Computed values

Formula	Space group	Case	Functional	Remark	Maximum directional lattice thermal conductivity κ_lat at room temperature (BTE with HSE06 force constants) [W m-1 K-1]	Isotropic average of κ_l at room temperature in the absence of isotopic disorder (HSE06 Boltzmann transport calculation) [W m-1 K-1]	κ_L along a at room temperature (HSE06, BTE) [W m-1 K-1]	Lattice contribution to the thermal conductivity along b at room temperature (Boltzmann transport, HSE06 hybrid functional) [W m-1 K-1]	Lattice thermal cond. κ_latt ∥ c (T = 300 K, HSE06, Boltzmann eq.) [W m-1 K-1]
IrMnO₄	I4₁md	temperature: 300	hybrid DFT (HSE06)	without scattering by spins	62.34	54.74	50.39	50.39	62.34